First-principles data

We ran Boltzmann equation in the hybrid HSE06 on half-Heusler BiPdLa (temperature: 300) and found that its mean lattice thermal conductivity at 300 K by the Boltzmann equation in HSE06 is 3.52 W/(m K), its lattice thermal conductivity in its worst direction at 300 K by the Boltzmann equation in HSE06 is 3.52 W/(m K), its ratio of the best direction's lattice thermal conductivity to the worst's at 300 K by the Boltzmann equation in HSE06 is 1.00, its mean width of the phonons, as a share of their frequency, in HSE06 at 300 K is 1.0 % and its share of the lattice thermal conductivity that is tunnelling between modes at 300 K by the Boltzmann equation in HSE06 is 1.19 %.

When Y2FeSbO7 (space group Imma) (temperature: 300) is calculated with Boltzmann equation in the hybrid HSE06 (remark: without scattering by spins), the mean lattice thermal conductivity at 300 K by the Boltzmann equation in HSE06 is 2.01 W/(m K), the lattice thermal conductivity in its worst direction at 300 K by the Boltzmann equation in HSE06 is 1.85 W/(m K) and the ratio of the best direction's lattice thermal conductivity to the worst's at 300 K by the Boltzmann equation in HSE06 is 1.23.

When GaLaTeO6 (space group P312, trigonal) (temperature: 300) is calculated with Boltzmann equation in the hybrid HSE06, the mean lattice thermal conductivity at 300 K by the Boltzmann equation in HSE06 is 7.32 W/(m K), the lattice thermal conductivity in its worst direction at 300 K by the Boltzmann equation in HSE06 is 6.58 W/(m K), the ratio of the best direction's lattice thermal conductivity to the worst's at 300 K by the Boltzmann equation in HSE06 is 1.17, the mean width of the phonons, as a share of their frequency, at 300 K by the Boltzmann equation in HSE06 is 1.45 % and the share of the lattice thermal conductivity that is tunnelling between modes at 300 K by the Boltzmann equation in HSE06 is 2.74 %.

We ran Boltzmann equation in the hybrid HSE06 on Sn2Hg2Sb3P (space group C2, monoclinic) (temperature: 300) (remark: without scattering by electrons, k-mesh untested; metallic, and in good metals electrons carry most of the heat; the lattice part leaves out scattering by electrons, so may be too high) and found that its mean lattice thermal conductivity at 300 K by the Boltzmann equation in HSE06 is 1.33 W/(m K), its lattice thermal conductivity in its worst direction at 300 K by the Boltzmann equation in HSE06 is 1.24 W/(m K) and its ratio of the best direction's lattice thermal conductivity to the worst's at 300 K by the Boltzmann equation in HSE06 is 1.13.

We ran Boltzmann equation in the hybrid HSE06 on CoRh3O6 (space group R3) (temperature: 300) and found that its mean lattice thermal conductivity at 300 K by the Boltzmann equation in HSE06 is 64.73 W/(m K), its lattice thermal conductivity in its worst direction at 300 K by the Boltzmann equation in HSE06 is 63.28 W/(m K), its ratio of the best direction's lattice thermal conductivity to the worst's at 300 K by the Boltzmann equation in HSE06 is 1.07, its mean width of the phonons, as a share of their frequency, at 300 K by the Boltzmann equation in HSE06 is 0.40 % and its share of the lattice thermal conductivity that is tunnelling between modes at 300 K by the Boltzmann equation in HSE06 is 0.00 %.

When MgGeP2 (space group I-42d, tetragonal) (temperature: 300) is calculated with Boltzmann equation in the hybrid HSE06, the mean lattice thermal conductivity at 300 K by the Boltzmann equation in HSE06 is 24.23 W/(m K), the lattice thermal conductivity in its worst direction at 300 K by the Boltzmann equation in HSE06 is 23.17 W/(m K), the ratio of the best direction's lattice thermal conductivity to the worst's at 300 K by the Boltzmann equation in HSE06 is 1.14, the mean width of the phonons, as a share of their frequency, at 300 K by the Boltzmann equation in HSE06 is 0.67 % and the share of the lattice thermal conductivity that is tunnelling between modes at 300 K by the Boltzmann equation in HSE06 is 0.88 %.